First-principles data

MnFe2F6 (P42/mnm); r2SCAN+U; magnetic moment per formula unit: 0.00 μB
La2Ni2Zn15 (R-3m); r2SCAN; net magnetic moment: 0.00 μB per formula unit
TlBiSb (Imm2); r2SCAN+rVV10; total spin moment per formula unit: 0.00 μB
K2FeSe2 (Ibam); PBEsol (remark: other calculations of this phase find no net moment); total spin moment: 4.0 μB per formula unit
O9Sb2SrTa2 (R32); r2SCAN; magnetic moment: 0.00 μB/formula unit
Na5AuSb2 (R-3m); r2SCAN+rVV10; net moment: 0.00 μB/formula unit
CrLi3Mo2O6 (C2/m); PBEsol (remark: not the ground state); magnetic moment: 1.67 μB/formula unit
CrF9Ti2 (C2); r2SCAN+U+rVV10; net magnetic moment per formula unit: 1.00 μB
BeGeN2 (Pna2_1); r2SCAN; total magnetic moment per formula unit: 0.00 μB
Tl2CdGeTe4 (I-42m); HSE06; total spin moment: 0.00 μB per formula unit
HfSbSnTa5 (Pmm2); r2SCAN; total spin moment: 0.00 μB per formula unit
BeCo4Mn2Zn (P4/mmm); r2SCAN; net magnetic moment per formula unit: 10.35 μB